DFT results

crystal & space group & system & theory & remark & zero-phonon transition energy for electron capture by the q = -1 defect [eV] & E$_{rel}$ (e⁻ capture at q = -1) [eV] & ⟨ħω⟩ (e⁻ capture, initial q = -1) [meV] & lower-bound Huang-Rhys factor for capture of an electron by the defect with charge -1 & classical barrier height E$_{b}$ for radiationless electron capture at defect charge -1 [eV] & emission peak energy for radiative electron capture in charge state -1 [eV] \\
\hline
BaS$_{4}$SnZn & No. 43 & antisite zinc on the tin sublattice, at (0.07, 0.38, 0.29) on the 16b Wyckoff position & r2SCAN+rVV10 with HSE06 band edges & further charges may be stable & 1.56 & 0.72 & 26 & 28.1 & 0.24 & 0.84 \\